First-principles data

r²SCAN run on GaV8 (Fmmm) finished: bare Drude plasma energy = 2.59 eV, lowest volume plasmon energy Ep = 19.63 eV, solar absorptance of an opaque sample = 39 %, T_lum (film thickness 10 nm) = 19 %, mean interband ε″ (800–2500 nm) = 56
r²SCAN run on zirconia with a crystalline NbTa metal gate (remark: a learned potential made the glass; this method failed its lab check) finished: gate electrode EWF = 3.605 eV
HSE run on IrCs4S4 (C2/m) (remark: not the ground state) finished: unit-cell parameter a = 11.27 Å, b-axis lattice constant = 8.026 Å, unit cell dimension c = 7.430 Å, crystallographic density Dx = 4.297 g/cm³, average nearest-neighbour interatomic distance = 2.821 Å, angle between the a and c axes of the conventional cell = 101.5 °
r2SCAN+rVV10 run on Fe2Rb4S5 (P-1), (110) facet, terminated by Rb over 2 Rb finished: surface energy γ = 0.24 J/m^2
r²SCAN run on NpNa2TeO7 (Ama2) finished: ⟨q_Bader⟩(Na) = 0.90 e, ⟨q_Bader⟩(Np) = 2.89 e, ⟨q_Bader⟩(Te) = 3.49 e, ⟨q_Bader⟩(O) = -1.17 e
HSE06+SOC run on ZnHg2S3 (P3m1), conduction electrons finished: Seebeck coefficient at 300 K and a carrier concentration of 1e+18 cm⁻³ = -213 μV/K, Seebeck coefficient at 300 K and a carrier concentration of 1e+19 cm⁻³ = -72 μV/K, Seebeck coefficient at 300 K and a carrier concentration of 1e+20 cm⁻³ = -22 μV/K
r2SCAN with HSE06's shift run on amorphous Ge40S60 (at.%) (remark: a learned potential made the glass) finished: real part of the refractive index at 1550 nm = 2.443
MS1 run on palladium ditelluride (P-3m1) finished: DOS within ~0.2 eV of EF = 0.462 states/eV per atom, Fermi-surface average of vF = 6.734 10⁵ m/s
HSE run on AlInPSb (Pmm2) finished: calculated electronic band gap = 0.93 eV
GGA-PBEsol run on Pb4SSe2Te (R3m) finished: lowest ω_opt(Γ) (< 0 if imaginary) = 36.91 cm⁻¹
r2SCAN+rVV10 run on Rb4OTe (Cmcm) finished: ⟨V_Bader⟩(Rb) = 30.4 Å3, ⟨V_Bader⟩(O) = 21.4 Å3, ⟨V_Bader⟩(Te) = 65.7 Å3
r2SCAN+rVV10 run on amorphous Ge31Sb16Se53 (at.%) (remark: a learned potential made the glass) finished: electronic dielectric constant εel = 11.2, static dielectric constant = 27.2
r2SCAN+U run on Ni2LiP3O10 (P2_1/m), T = 600 K finished: median free path ℓ of the phonons that carry heat = 18 nm, median group velocity vg of the heat carriers = 3.8 km s⁻¹, median phonon scattering time for heat-carrying modes = 4.0 ps
r²SCAN run on PbZrO4 (I41md) finished: frequency of the strongest IR mode = 318 cm⁻¹, band strength A of the most intense IR absorption = 2709 km/mol, total IR intensity = 7484 km/mol, highest polar LO phonon frequency = 666 cm⁻¹
r²SCAN run on Mo3V8Ti (P3m1) finished: G-modulus = 72.1 GPa, modulus of elasticity = 194 GPa, Poisson's coefficient ν = 0.35, crystallographic density Dx = 7.22 g/cm³, incompressibility K = 208 GPa, Ranganathan–Ostoja-Starzewski anisotropy index = 0.08
r2SCAN+rVV10 with HSE06 band edges run on tin monoxide/In2Se3-tet bilayer finished: barrier height for electrons going from the bottom layer to the top layer = 1.81 eV